| Crystal | Symmetry | Theory | Flatness of the equilibrium shape | Mean surface energy of the equilibrium shape [J/m²] |
|---|---|---|---|---|
| MgHgTe2 | R3m | r2SCAN+rVV10 | 1.029 | 0.37 |